At the BEEF-vdW level, C1 Hf1 Nb1 (space group Pmn21) shows a unit cell volume (Z = 2) of 91.65 Å³.

At the PET-OMat-S (machine-learned potential) level, Au1 Ta1 (space group Cmmm) shows a conventional cell volume (4 atoms) of 70.31 Å³ and a volume per atom of 17.58 Å³.

At the GGA-PBE level, rock-salt caesium hydride (space group Fm-3m) shows a cell volume of 266.7 Å³ and a number of formula units Z of 4.

According to rev-vdW-DF2, CdGeS3 (space group R3m) (remark: doubtful: it relaxed to a cell whose proportions differ from the given one's by over 8%) has a unit cell volume (hexagonal axes, 15 atoms) of 300.6 Å³.

At the HSE06+D3(BJ) level, TaSn3S4Se4 (space group P3m1) shows a cell volume (Z = 1) of 276.5 Å³.

At the AM05 level, Hf1 In1 V2 (space group P4/mmm) (remark: not the ground state; doubtful) shows a volume of the conventional unit cell of 67.34 Å³ and a number of atoms in the cell of 4.

According to EAM (force field), Fe7PtPd6 (space group P4/mmm) has a unit cell volume (Z = 1) of 185.9 Å³.

According to rev-vdW-DF2, antimony mononitride (space group C2/m) (remark: doubtful) has a cell volume V of 249.7 Å³, a number of atoms in the cell of 8 and a volume per atom of 31.22 Å³.

At the r²SCAN level, Al1 Cr2 V6 (space group C2/m) shows a volume of the unit cell (Z = 2) of 240.3 Å³.

At the r²SCAN level, SrPtBr6 (space group R-3) shows a unit cell volume (hexagonal axes, 24 atoms) of 744.4 Å³.

According to GGA-PBE, Cs1 K1 Se1 (space group Imma) has a volume of the conventional unit cell of 742.2 Å³, a number of formula units Z of 4 and a volume per atom of 61.85 Å³.

At the r2SCAN+U level, Mn1 O3 Ra1 (space group P63/mmc) shows a unit cell volume of 144.8 Å³ and a number of atoms in the cell of 10.

At the PET-MAD-S 1.6 (machine-learned potential) level, Si2N2O (space group Cmc21) shows a conventional cell volume of 237.8 Å³ and a number of formula units Z of 4.

According to SevenNet-0 (machine-learned potential), Ag1 Pt2 Ru1 (space group P3m1) has a volume of the unit cell (4 atoms) of 62.93 Å³ and a volume per atom of 15.73 Å³.

According to r²SCAN, Ag5 Zn2 (space group I4/mmm) has a cell volume V of 228.6 Å³ and a number of atoms in the cell of 14.

According to r²SCAN, ZrRhAs (space group P4/nmm) has a unit cell volume of 119.8 Å³ and a number of atoms in the cell of 6.

According to HSE, Ta3NbW2 (space group P4/mmm) has a cell volume V of 103.1 Å³, a number of atoms in the cell of 6 and a volume per atom of 17.19 Å³.

According to HSE06+D3(BJ), C18H4Cl4As4S4 (space group P-1) has a unit cell volume (34 atoms) of 531.5 Å³.

At the r²SCAN level, Ag3 Au2 (space group R-3m) shows a unit cell volume (hexagonal axes, Z = 3) of 260.4 Å³.

At the LAK level, ZnSe (space group P63/mmc) shows a unit-cell volume of 79.31 Å³ and a number of atoms in the cell of 4.

According to PET-OMAD-S (machine-learned potential), Cu4In2Sn (space group R-3m) (remark: doubtful: it relaxed to a cell whose proportions differ from the given one's by over 8%) has a unit cell volume (hexagonal axes) of 353.0 Å³, a number of atoms in the cell of 21 and a volume per atom of 16.81 Å³.

At the r²SCAN level, N2 Sc1 Ta1 (space group R3m) shows a cell volume V (hexagonal axes, Z = 3) of 130.7 Å³.

According to r²SCAN, Au1 Lu1 O2 (space group R-3m) has a unit cell volume (hexagonal axes) of 187.4 Å³ and a number of formula units Z of 3.

At the GGA-PBEsol level, Co1 Fe1 Mn1 Ni2 Pd2 Pt5 (space group Pm) shows a volume of the unit cell of 161.8 Å³ and a number of formula units Z of 1.

According to DFT-LDA, Mo5 S13 Ti2 (space group R3) has a unit-cell volume (hexagonal axes, 120 atoms) of 1980 Å³.

At the r2SCAN+rVV10 level, Cs1 La2 Na1 Sb8 Th5 (space group P2/m) shows a cell volume of 1168 Å³ and a number of formula units Z of 2.

According to r2SCAN+D3(BJ), Ga3 In1 S2 Te2 (space group P3m1) has a unit-cell volume (8 atoms) of 215.2 Å³.

At the GGA-PBEsol level, Co6 Pd1 Pt1 (space group Fm-3m) shows a conventional cell volume of 372.6 Å³ and a number of formula units Z of 4.

According to r²SCAN, Cs1 Mg1 Pb1 Rb1 (space group P4/nmm) has a unit cell volume of 420.6 Å³, a number of formula units Z of 2 and a volume per atom of 52.57 Å³.

At the GGA-PBEsol level, zirconium(IV) oxide (space group Pca21) shows a cell volume V (12 atoms) of 134.6 Å³.

At the r²SCAN level, CaC2-type barium dioxide shows a unit cell volume (6 atoms) of 99.52 Å³ and a volume per atom of 16.59 Å³.

At the r²SCAN level, Co1 Ga3 (space group P42/mnm) shows a unit-cell volume of 244.5 Å³ and a number of atoms in the cell of 16.